We ran r²SCAN+U on LaCoRuO6 in P312 and found that its lanthanum 5d occupation number per atom is 1.0, its La 5d-band center vs. E<sub>F</sub> (occupied states) is -3.77 eV, its lanthanum 4f occupation number per atom is 0.2, its La 4f-band center vs. E<sub>F</sub> (occupied states) is -2.60 eV, its cobalt 3d occupation number per atom is 7.1 and its Co 3d-band center vs. E<sub>F</sub> (occupied states) is -2.68 eV.

When monoclinic MoTa<sub>4</sub>Hf in C2/m, no. 12 is calculated with r2SCAN, the hafnium 5d occupation number per atom is 3.1, the Hf 5d-band center vs. E<sub>F</sub> (occupied states) is -1.75 eV, the tantalum 5d occupation number per atom is 4.0, the Ta 5d-band center vs. E<sub>F</sub> (occupied states) is -1.86 eV, the molybdenum 4d occupation number per atom is 5.4 and the Mo 4d-band center vs. E<sub>F</sub> (occupied states) is -2.01 eV.

When CaSn3(P2O7)2 in P21/c is calculated with HSE06, the calculated lowest direct bandgap is 3.09 eV, the calculated E<sub>g</sub> (with SOC) is 3.06 eV and the calculated SOC-corrected minimum direct gap is 3.06 eV.

We ran r²SCAN+rVV10 shifted to the HSE06 gap on triclinic C<sub>14</sub>H<sub>14</sub>O<sub>4</sub> in P-1, no. 2 and found that its refractive index in the long-wavelength limit is 1.80, its electronic part of the relative permittivity (ε<sub>el</sub>) is 3.23, its real refractive index (589 nm) is 1.86, its long-wavelength Δn is 0.373, its birefringence (λ = 589 nm) is 0.468 and its Abbe number (ν<sub>d</sub>) is 14.